La5AsS4 [Immm] by r2SCAN → volume of the conventional unit cell (Z = 2) 527.4 Å³
Sn3As4 [P63/m] by PET-OMat-S (machine-learned potential) → cell volume 466.4 Å³, number of formula units Z 2
GeSb2Se2Te2 [I-4m2, no. 119] by r2SCAN → unit cell volume 411.5 Å³, number of atoms in the cell 14, volume per atom 29.39 Å³
lanthanum ferrite [Pm-3m, no. 221] by MACE-MPA-0 (machine-learned potential) → volume of the unit cell (5 atoms) 61.73 Å³, volume per atom 12.35 Å³
IrCuSbAs [P3m1] by PBEsol → cell volume (4 atoms) 71.60 Å³
MoLa6O12 [R-3, no. 148] by r²SCAN+D3(BJ) → volume of the conventional unit cell (hexagonal axes) 904.2 Å³, number of formula units Z 3
RuHfSi [Pnma, no. 62] by BEEF-vdW → cell volume V 191.2 Å³, number of formula units Z 4
CoMnAs [F-43m, no. 216] by r2SCAN → conventional cell volume 169.9 Å³, number of atoms in the cell 12
Th3O4S2 [Pnma, no. 62] by r²SCAN+rVV10 → volume of the unit cell 603.0 Å³, number of atoms in the cell 36, volume per atom 16.75 Å³
Au2ClBr [P4/mmm, no. 123] by r²SCAN+D3(BJ) → unit cell volume (4 atoms) 82.66 Å³
CaZrP2O8 [P-3m1] by SevenNet-0 (machine-learned potential) → unit cell volume 165.3 Å³, number of atoms in the cell 12
La2Se2HF [P-6m2] by HSE06 → conventional cell volume 122.4 Å³, number of atoms in the cell 6
PdPtSi [F-43m, no. 216] by PBE → cell volume 188.3 Å³, number of formula units Z 4
Zn2La2PSbO2 [P4mm, no. 99] by LDA → unit cell volume (Z = 1) 149.6 Å³
ZrPt3Se6Te2 [P3m1] by r²SCAN+D3(BJ) → unit-cell volume (Z = 1) 277.6 Å³
SiSbTe3 [P21/m, no. 11] by rVV10 → unit cell volume 312.0 Å³, number of formula units Z 2, volume per atom 31.20 Å³
AuCaLiC4 [C2, no. 5] by r2SCAN → cell volume (14 atoms) 239.0 Å³
SnSeTe [P3m1, no. 156] by PBE+D3(BJ) → cell volume V 81.40 Å³, number of formula units Z 1
Bi2MgCaRb2 [P-4m2, no. 115] by r²SCAN+D3(BJ) → conventional cell volume (Z = 1) 229.3 Å³
antiperovskite SnYb3O by r2SCAN → unit cell volume 107.8 Å³, number of formula units Z 1
HfN [Immm] by PBEsol → volume of the unit cell (4 atoms) 45.26 Å³
L-antimony(III) oxyfluoride by LDA → unit cell volume (Z = 4) 183.6 Å³
ZrHfC2 [R-3m, no. 166] by r2SCAN → volume of the conventional unit cell (hexagonal axes) 153.4 Å³, number of atoms in the cell 12
Na4In3GaGe4Se16 [P-4] by r²SCAN+rVV10 → unit cell volume 763.6 Å³, number of formula units Z 1
Sn2CdMgAs4 [I-4, no. 82] by r2SCAN → unit-cell volume 447.9 Å³, number of atoms in the cell 16, volume per atom 27.99 Å³
Ge2Sb2Se5 [Cm, no. 8] by PET-OMat-S (machine-learned potential) → unit cell volume (Z = 2) 490.1 Å³, volume per atom 27.23 Å³
Zn4GeAs2S3 [I-4m2, no. 119] by r2SCAN → volume of the conventional unit cell 415.0 Å³, number of atoms in the cell 20, volume per atom 20.75 Å³
cubic perovskite SZO by LAK → unit cell volume 72.86 Å³, number of formula units Z 1
tribarium diantimonide [I-42d, no. 122] by r²SCAN+rVV10 → unit cell volume 3474 Å³, number of formula units Z 16, volume per atom 43.42 Å³
Na8P8O24·6H2O [P-1] by r2SCAN → unit-cell volume 693.7 Å³, number of formula units Z 1, volume per atom 11.96 Å³
altaite (lead telluride) by PBEsol → unit-cell volume (8 atoms) 267.5 Å³, volume per atom 33.44 Å³
monoclinic indium monoselenide by PET-MAD-S 1.6+D3(BJ) (machine-learned potential) → volume of the conventional unit cell 215.1 Å³, number of atoms in the cell 8